{"formula": "Sr3V2O8", "sg": "R-3m", "case": "holes", "xc": "HSE06 with spin–orbit coupling", "S at carrier concentration 1e+18 cm⁻³ and T = 600 K [uV/K]": 815, "S at carrier concentration 1e+19 cm⁻³ and T = 600 K [uV/K]": 617, "S at carrier concentration 1e+20 cm⁻³ and T = 600 K [uV/K]": 419, "S at carrier concentration 1e+21 cm⁻³ and T = 600 K [uV/K]": 222}